DFT results

Calculations on SrSmO(BO3) [R32] with GGA-PBEsol yield a largest longitudinal piezoelectric stress coefficient of 0.36 C/m², a largest longitudinal piezoelectric strain coefficient of 3.0 pC/N, a largest longitudinal piezoelectric voltage coefficient of 18.0 mV m/N, a largest piezoelectric shear coefficient of 7.1 pC/N, a hydrostatic piezoelectric coefficient of 0.0 pC/N and a largest coupling of a longitudinal thickness vibration of 0.4 %.
With HSE, we obtain for NaSbSe₂ [Fd3̄m, cubic] a theoretical least direct gap of 1.69 eV. As measured, NaSbSe2 (Fm-3m) has a band gap of 1.3 eV (298 K, approximate).
With AM05, we obtain for CaF2-type platinum dialuminide (3 GPa) a density of states within about 0.2 eV of the Fermi level of 0.385 states/eV per atom and a mean Fermi velocity of 10.05 10⁵ m/s.
Calculations on ScGaAl₂N₄ [Pm, monoclinic] (biaxially strained by +1.5% in the (010) plane) with r²SCAN yield a static permittivity of 10.2.
With PBEsol on HSE06 bands+SOC, we obtain for wurtzite InN [P63mc] (+2.4% biaxial strain in the (0001) plane) (remark: doubtful) a hole mobility at 300 K (in the strained plane, on average) of 49.16 cm²/(V s). When unstrained InN (wurtzite, P63mc) is measured, the hole mobility is 30 cm²/(V s) (300 K).
With r²SCAN, we obtain for HfOsB [Pnma, orthorhombic] a density of 15.80 g/cm³, an energy above competing phases of 190 meV/atom, a cohesive energy of 7.49 eV/atom and a states at Fermi level of 0.15 per eV per atom.
With r²SCAN, we obtain for Zr₂TaNbN₄ [P6̄m2, hexagonal] an elastic constant C33 of 598.3 GPa, an elastic constant C44 of 138.8 GPa, a Poisson's ratio (Hill average) of 0.259, a longitudinal speed of sound in a polycrystal of 7.461 km/s, a transverse speed of sound in a polycrystal of 4.256 km/s and an elastic Debye temperature of 628.2 K.
Calculations on CoFeF₆ [P2₁/c, monoclinic] (transition: Curie) with r2SCAN+U fit to orders yield a Curie-Weiss temperature by the fit to orders of -607 K and a magnon bandwidth by the fit to orders of 79 meV.